Calculated properties

a calculation of effective masses (r2SCAN on HSE06's structure, without spin-orbit coupling) run on Cd2SnO4 (Pbam) finished: magnitude of the exchange splitting of the conduction band edge = 0.00 eV, splitting between the lowest and next conduction bands at the conduction band minimum = 3.22 eV, minimum splitting between the top two valence bands near the VBM = 0.00 eV, effective hole mass mh* along the direction of smallest mass = 1.85 m_e, hole effective mass in the heaviest direction = 37.15 m_e, abs(Ev↑ − Ev↓) = 0.00 eV